First-principles data

crystal	space group	system	method	remark	result	measured
Ni7PdSi8	P-1, no. 2	at 300 K	r2SCAN	-	ω at 50% κ_ph accumulation 69 cm-1; ω at 90% κ_ph accumulation 125 cm-1	-
NaZn2(SeO3)2(OH)	Pnma, no. 62	-	HSE06	-	computed VBM–CBM gap 5.69 eV	-
monolayer WSe2 stacked on monolayer MoTe2	-	-	r²SCAN+rVV10	-	interfacial binding energy (E_b) 17.3 meV Å⁻²; van der Waals gap 3.74 Å; interfacial dipole step ΔV 0.0411 eV	-
Rb3W2Cl9	P63/mmc	(10-10) surface, ending in half a plane of RbCl over 2 Cl, from the bulk band edges	HSE06	-	E_vac − E_VBM 5.22 eV	-
TiNiPtAl	F-43m, no. 216	-	r2SCAN	-	atomic volume 13.9 Å³/atom	-
P-4m2 Ga2AsP(100) [zincblende (110)] on P-4m2 AlInP2(100) [zincblende (110)]	-	-	r²SCAN+rVV10 with HSE06 band edges	not checked against measurements	valence band offset E_v(Ga2AsP) − E_v(AlInP2) 0.50 eV; conduction band offset E_c(Ga2AsP) − E_c(AlInP2) 0.07 eV	-
Hf2TiNbN	P4/mmm, no. 123	-	SevenNet-0 (machine-learned potential)	-	softest optical mode frequency at q = 0 (negative if unstable) 33.95 cm-1	-
MnFeZrGe2	I-4m2, no. 119	-	PBEsol	-	a-axis length 3.747 Å; unit-cell edge length c 10.57 Å; theoretical density 7.774 g/cm^3; average nearest-neighbour interatomic distance 2.468 Å; minimum first-shell coordination distance d_min of Mn 2.356 Å; longest Mn bond length in the first coordination shell 2.649 Å	-
BaSb2O6	P-31m, no. 162	Sb_{i} center	r²SCAN with HSE06 band edges	further charges may be stable	(5+/3+) thermodynamic transition level above the valence band edge 1.69 eV; (5+/3+) thermodynamic transition level below the conduction band edge 3.14 eV; (3+/2+) thermodynamic transition level above the valence band edge 3.00 eV; (3+/2+) thermodynamic transition level below the conduction band edge 1.83 eV; (2+/+) thermodynamic transition level above the valence band edge 3.21 eV; (2+/+) thermodynamic transition level below the conduction band edge 1.61 eV	-
C15H13F	Cc, no. 9	-	r²SCAN+rVV10	-	formation energy relative to the convex hull 170 meV atom⁻¹; cohesive energy per atom 5.14 eV atom⁻¹; theoretical density 1.33 g/cm^3	-
HfRu2In	Fm-3m, no. 225	-	PBEsol	-	ΔE_f -0.39 eV atom⁻¹	-
Er2Au	Pnma, no. 62	-	r2SCAN	-	modulus of elasticity in shear 27.3 GPa; Young's modulus 72.8 GPa; Poisson ratio 0.33; theoretical density 11.7 g/cm^3; incompressibility K 71.7 GPa; universal anisotropy 0.76	-
HfAs8O18	C2/c, no. 15	S_{O} center, site 8f at 0.2 0.44 0.56	r²SCAN with HSE06 band edges	further charges may be stable	unpaired electron count at charge +4 0.00; unpaired electron count at charge +3 1; unpaired electron count at charge +2 0.00; unpaired electron count at charge +1 1; unpaired electron count at charge 0 0.00	-
Ba3YPtRuO9	C2/m, no. 12	-	HSE06	-	computed VBM–CBM gap 1.66 eV	-
Ti2V4C3P3	C2/c, no. 15	-	r2SCAN	-	interband contribution to ε_2 at 0.5 eV 54; interband contribution to ε_2 at 0.75 eV 52; interband contribution to ε_2 at 1 eV 44; interband contribution to ε_2 at 1.25 eV 34; interband contribution to ε_2 at 1.5 eV 27; interband contribution to ε_2 at 2 eV 19	-
SrLaFe2O6	R32, no. 155	-	r²SCAN+U	-	absorption cross section per unit volume of a small sphere in water from 400 to 700 nm 7.0 μm²/μm³; absorption cross section per unit volume of a small sphere in water from 700 to 1350 nm 16 μm²/μm³	-
Ba2SrSeO6	Fm-3m, no. 225	-	r2SCAN	-	electron Fröhlich coupling constant 2.48; binding energy of the electron polaron 133 meV; conduction-band polaron mass 0.87 m_e; hole Fröhlich parameter α_h 5.64; average ħω_LO 52 meV	-
CN	Pnnm, no. 58	-	r2SCAN	-	electron density-of-states effective mass 3.1 m_e; electron effective density of states (Nc) at 300 K 1.3e+20 per cm³; E_CB2 − E_CB1 0.00 eV; hole eff. mass 0.62 m_e; effective hole mass for density of states calculations 0.72 m_e; effective density of states in the valence band at 300 K 1.5e+19 per cm³	-
YRh	P63/mmc	-	rev-vdW-DF2	-	computed VBM–CBM gap 0.00 eV	-
CuScSnS4	Imma, no. 74	at 300 K	r2SCAN	-	κ_L 4.6 W/m·K; κ_lat without phonon-isotope scattering 4.7 W/m·K; polycrystalline lattice thermal conductivity (100 nm grain size) 2.4 W/m·K; lattice thermal diffusivity 2.5 mm²/s; heat capacity at constant volume (C_v) 1.85 MJ/(m³ K); heat-capacity-weighted anharmonic phonon linewidth as a percentage of frequency 2.9	-
RbCl	R3m	-	HSE06	-	computed VBM–CBM gap 6.01 eV	RbCl (NaCl type, Fm-3m): band gap = 8.2 eV
beta-Bi2O3	-	Ni_{i} center	the study of a defect (r²SCAN, against HSE06's band edges, with one trapped carrier's self-interaction removed)	-	defect formation energy E_f (E_F at midgap, most favorable chemical potentials) -0.56 eV; formation energy of interstitial Ni at mid-gap, referenced to elemental Ni -0.76 eV	-
TiSi on Si(111), with segregated Zn	-	-	r²SCAN with HSE06 band edges	this method failed its lab check	electron Schottky barrier 0.66 eV; hole Schottky barrier 0.46 eV	-
MgCl2(0001) deposited on Zn2SnO4(101) [spinel (111)]	-	-	r²SCAN+rVV10 with HSE06 band edges	-	valence band offset E_v(MgCl2) − E_v(Zn2SnO4) -3.50 eV; conduction band offset E_c(MgCl2) − E_c(Zn2SnO4) 0.690 eV	-
Sn2WO5	P21/c, no. 14	-	HSE06	-	computed smallest direct gap 2.91 eV; computed fundamental gap including spin–orbit effects 2.83 eV	-
CaCrO(PO4)	C2/c	-	r²SCAN+U	-	average electron effective mass 25.00 m_e	-
C5H8LiNO4	P212121, no. 19	-	r²SCAN+rVV10	-	computed VBM–CBM gap 5.14 eV	-
TbNiGa4	Cmcm, no. 63	-	r2SCAN	-	terbium 5d density of states at the Fermi energy per eV per terbium atom 0.42; nickel 3d density of states at the Fermi energy per eV per nickel atom 0.31; gallium 4s density of states at the Fermi energy per eV per gallium atom 0.048; gallium 4p density of states at the Fermi energy per eV per gallium atom 0.20	-
orthorhombic-I HfO2	Pbca, no. 61	V_{O} center, site 8c at 0.0 0.02 0.74	r²SCAN with HSE06 band edges	further charges may be stable	unpaired electron count at charge +2 0.00; unpaired electron count at charge +1 1; unpaired electron count at charge 0 0.00; unpaired electron count at charge -1 1; unpaired electron count at charge -2 0.00	-
Li2AgCl3	Fdd2, no. 43	-	r²SCAN shifted to the HSE06 gap	-	refractive index n (λ → ∞) 1.68; high-frequency dielectric constant ε_∞ 2.81; n at 589 nm 1.70; Δn(λ → ∞) 0.006; optical anisotropy Δn (589 nm) 0.007; Abbe's number 42	-
Tl2Cu2PuS4	C2/m, no. 12	-	HSE06	-	computed VBM–CBM gap 1.02 eV	-
SrGe6N8	Imm2, no. 44	-	r2SCAN	signs depend on the cell's orientation	SHG coefficient d33 -8.38 pm/V; SHG coefficient d32 3.28 pm/V; SHG coefficient d31 1.23 pm/V	-